We ran r²SCAN+rVV10 on Ru$_{2}$P$_{2}$Se in Cmc2$_{1}$ and found that its magnetic moment per atom is 0.0 μB/atom.
When Mn$_{5}$GeBr$_{12}$ in C2/m is calculated with r²SCAN+U+rVV10, the magnetic moment per atom is 0.3 μB/atom.
We ran r²SCAN+U on CaCu$_{2}$F$_{6}$ in C2/m and found that its magnetic moment per atom is 0.0 μB/atom.
When TlAcMn$_{2}$O$_{6}$ in Imm2 is calculated with r²SCAN+U, the magnetic moment per atom is 0.8 μB/atom.